Calculated properties

1. Al₂(HPO₃)₃ (101̄1) surface (P6₃/m), H-terminated, with O and AlPO beneath, from the bulk band edges: r2SCAN meta-GGA surface EA 0.68 eV